First-principles data

* Y2PdTe (R-3m): r2SCAN+rVV10 unscreened Drude plasma energy 2.99 eV, minimum unscreened plasma energy over polarizations 2.85 eV, first (lowest) plasmon energy 4.22 eV, width of the transparency window above the plasmon 0.00 eV, total solar absorptance of an opaque surface 54 %, VLT (10 nm film) 57 %